Computed values

tetragonal AgAl₃Sb₂Te₂ [P4̄m2], element: Ag by r2SCAN+rVV10, harmonic, at constant volume => harmonic heat capacity C_V at 298 K (r2SCAN) 184.8 J/(mol K)
Rh2IrTe6 [C2/m] by DFT (r2SCAN) => energy above the ground-state hull 0.0 meV atom⁻¹, cohesive energy 3.94 eV per atom, density of states at the Fermi level 0.17 per eV per atom, bare linear specific-heat coefficient γ_b 3.51 mJ/(mol K²), mass density 8.90 g/cm3, E_form (SOC) -0.415 eV per atom